* MnP-type iridium monosilicide: PBE cell volume V (8 atoms) 115.1 Å³
* SnGeSeS in P21/m: r2SCAN+rVV10 cell volume V 193.7 Å³, number of atoms in the cell 8, volume per atom 24.21 Å³
* SrLu2S4 in Fd-3m: PBEsol cell volume V (Z = 8) 1479 Å³
* YSc3 in No. 194: HISS cell volume V (8 atoms) 222.3 Å³, volume per atom 27.79 Å³